DFT results

Crystal; Symmetry; Theory; Result
NbW2Mo; Pm; DFT (PBE); "unit cell volume 65.65 Å³; number of atoms in the cell 4"
Al8In; I4/mmm; mBEEF; "volume of the conventional unit cell 307.6 Å³; number of atoms in the cell 18"
MgCdHg2Te4; R3m; PET-OMat-S+D3(BJ) (machine-learned potential); "volume of the unit cell (hexagonal axes) 827.9 Å³; number of formula units Z 3; volume per atom 34.49 Å³"
ZrMoP; P-62m; r2SCAN meta-GGA; "unit cell volume (9 atoms) 143.6 Å³; volume per atom 15.96 Å³"